Calculated properties

Fe<sub>15</sub>Co<sub>12</sub>Cu<sub>2</sub>Ga<sub>3</sub> (space group P4/mmm) by r²SCAN => volume of the unit cell 371.2 Å³, number of formula units Z 1, volume per atom 11.60 Å³